Task: estimate the r²SCAN+rVV10 result for tetragonal HgCd₄SeTe₄ (I4mm).
Answer: E_form -0.4 eV atom⁻¹